KTbGeS4 (P21) | r2SCAN+rVV10 (remark: 4f levels left out) | E_above_hull 0.0 meV per atom | density ρ 3.80 g/cm^3
EuO₄Sb (P2₁/c) | r²SCAN | E_above_hull 0.0 meV per atom | cohesive energy Ec 5.01 eV atom⁻¹ | density ρ 7.25 g/cm^3 | ΔEf with SOC -2.333 eV atom⁻¹
K3La2CeS6 (C2/m) | r2SCAN+rVV10 | E_above_hull 0.0 meV per atom | cohesive energy Ec 5.02 eV atom⁻¹ | density ρ 3.54 g/cm^3
Cd₂H₆Os (Fm3̄m) | r²SCAN | E_above_hull 0.0 meV per atom | cohesive energy Ec 2.70 eV atom⁻¹ | density ρ 8.42 g/cm^3 | ΔEf with SOC 0.003 eV atom⁻¹
Al₂O₅Ra₂ (Ima2) | r²SCAN | E_above_hull 210 meV per atom | cohesive energy Ec 5.63 eV atom⁻¹ | density ρ 7.41 g/cm^3 | ΔEf with SOC -2.935 eV atom⁻¹
InMgS₄Ti (Imma) | r²SCAN | E_above_hull 55 meV per atom | cohesive energy Ec 4.24 eV atom⁻¹ | density ρ 3.51 g/cm^3
Hf₃Li₁₄O₁₄Rb₂ (Immm) | r²SCAN | E_above_hull 0.0 meV per atom | cohesive energy Ec 5.01 eV atom⁻¹ | density ρ 4.86 g/cm^3 | ΔEf with SOC -2.514 eV atom⁻¹
K4Ti2(PO4)F9 (P21/c) | r²SCAN | E_above_hull 0.0 meV per atom | cohesive energy Ec 5.05 eV atom⁻¹ | density ρ 2.80 g/cm^3
pyrochlore Mn₂O₇Y₂ | r2SCAN+U | E_above_hull 0.0 meV per atom | density ρ 5.45 g/cm^3
zircon-type CrNdO₄ | r2SCAN+U (remark: 4f levels left out) | E_above_hull 0.0 meV per atom | density ρ 5.02 g/cm^3 | net magnetisation without the 4f contribution 0.00 μB per formula unit
AgSeTe (P1) | r2SCAN+rVV10 | E_above_hull 110 meV per atom | cohesive energy Ec 2.75 eV atom⁻¹ | density ρ 5.82 g/cm^3 | ΔEf with SOC 0.042 eV atom⁻¹
B₂EuO₄ (Pbcn) | r²SCAN | E_above_hull 11 meV per atom | cohesive energy Ec 6.57 eV atom⁻¹ | density ρ 4.62 g/cm^3 [experiment: density 4.61 g/cm³]